Computed values

Task: estimate the PET-OMat-S+D3(BJ) (machine-learned potential) result for CsKLa₂O₄ (P-6m2, no. 187).
Answer: conventional cell volume (8 atoms) 157.6 Å³